In experiments on HoMnO3 (P63cm), the ordered moment is 3.5 μB (hexagonal YMnO3 type, for Mn, neutron diffraction). revPBE predicts that hexagonal HoMnO3 (P6_3cm, No. 185) (remark: 4f moments left out) has a spin magnetic moment of Mn of 3.10 μ_B.